DFT results

Within r²SCAN+U, Cr2Ti2O7 (space group P-1) is found to have a net moment per formula unit of 0.00 μB.
GaNi$_2$Co (space group P4/mmm) was studied in DFT (LDA), where its total spin moment equals 1.87 μB/formula unit.
Within PBEsol+SOC, In$_3$LiCo$_4$ (space group P4/mmm) (remark: another spin order may be lower) is found to have a net magnetic moment of 1.50 μB per formula unit.
Within DFT (r2SCAN), CaYO2F (space group R3m) is found to have a magnetic moment of 0.00 μB per formula unit.